With hybrid DFT (HSE06), we obtain for Mg2VO2(BO3) (Pbam) a high-frequency relative permittivity of 3.35, a refractive index of 1.83, a linear birefringence of 0.108, a reflectance R (hν < Eg) of 0.086 and an electronic polarizability of 8.96 Å³ per formula unit.
With r²SCAN+rVV10, we obtain for Ra2Cu2NpSe5 (C2/m) a m*h,b of 0.55 mₑ, a hole band mass in a direction inclined at 3° to [100] of 1.6 mₑ and a hole effective mass at 3° from the normal to the ab plane of 6.5 mₑ.
Calculations on electrons in Li2O2 (Pnma) with r²SCAN with spin–orbit coupling yield a largest ratio of power factor to scattering time at room temperature of 77 ×10¹⁰ W/(m K² s), a largest ratio of power factor to scattering time at 600 K of 150 ×10¹⁰ W/(m K² s) and a largest ratio of power factor to scattering time at 900 K of 200 ×10¹⁰ W/(m K² s).
Calculations on Cs2Al2Sb2O7 (P-3m1) with DFT (r2SCAN) yield a NN Al–O separation of 1.71 Å, a NN Sb–O separation of 1.96 Å and a NN Cs–O separation of 3.12 Å.
With DFT (r2SCAN), we obtain for BaCaAuBi (F-43m) (remark: signs depend on the cell's orientation) a SHG coefficient d14 of -106 pm/V.
Calculations on monolayer PdSe2 on Rh(111) with r²SCAN+rVV10 with HSE06 band edges (remark: the sheet didn't stay whole; this method failed a lab check: a barrier's change between two contacts, against spectra) yield an n-type barrier height of 1.02 eV and a p-type barrier height of 1.23 eV.
With DFT (r2SCAN), we obtain for Rb3IO5 (Cmcm) a theoretical energy gap of 2.71 eV.
Calculations on Tl2Ce2NpS6 (C2/m) with r²SCAN+rVV10 yield a DOS effective mass md* of the conduction band of 9.0 mₑ, a NC (300 K) of 6.7e+20 cm⁻³, a gap to the next-higher conduction band in the same spin channel of 0.00 eV, a separation between the spin-up and spin-down conduction band minima of 0.65 eV, a hole effective mass of 29 mₑ and a hole density-of-states effective mass of 10 mₑ.
Calculations on C6H6N4O3Pb (P2_1/c) with r²SCAN+rVV10 yield an in-plane me* of 5.0 mₑ, a DOS effective mass md* of the conduction band of 7.4 mₑ, a NC (300 K) of 5e+20 cm⁻³, an energy separation between the two lowest conduction bands of 0.00 eV, a hole effective mass of 2.5 mₑ and an in-plane hole effective mass of 1.7 mₑ.
Calculations on Na2MgIrO4 (P2/m) with hybrid DFT (HSE06) yield a theoretical energy gap of 1.25 eV.
Calculations on Sr2Co3 (P-3m1) with r²SCAN+rVV10 yield a modulus of rigidity of 15.6 GPa, a Young's modulus of elasticity of 41.5 GPa, a Poisson coefficient of 0.33, a D_calc of 4.59 g cm⁻³, a bulk modulus of 37.0 GPa and a universal anisotropy index (5G_V/GR + KV/KR − 6) of 5.8.
Calculations on Nb2HgZn2Al2Si2 (Cmcm) with DFT (r2SCAN) yield a formation energy of -0.29 eV per atom.
With DFT (r2SCAN), we obtain for Ag2CuAl (P4mm) a Drude plasma energy ħΩ_p of 7.56 eV, an RMS Fermi velocity of 11.8 ×10⁵ m/s, a product of electrical resistivity ρ and carrier mean free path λ of 10.4 ×10⁻¹⁶ Ω m², a minimum plasma frequency of 7.07 eV, a largest principal plasma frequency of 7.80 eV and a resistivity scaling figure of merit ρλ for the best axis of 9.85 ×10⁻¹⁶ Ω m².
With hybrid DFT (HSE06), we obtain for AgCd2InSe4 (I-42m) a theoretical smallest direct gap of 1.19 eV and a theoretical band gap including spin-orbit coupling of 1.13 eV.
Calculations on PbZnS2 (P4/mmm) (in the PbZnSe2 lattice) with PBEsol+D3(BJ) yield a DOS near EF (about ±0.2 eV) of 0.208 states/eV per atom and an average Fermi velocity of 6.304 10⁵ m/s.
Calculations on Tl2AgAl3F12 (R-3m) with hybrid DFT (HSE06) yield a theoretical smallest direct gap of 5.66 eV, a theoretical band gap including spin-orbit coupling of 5.36 eV and a theoretical smallest same-k valence-to-conduction gap with SOC of 5.38 eV.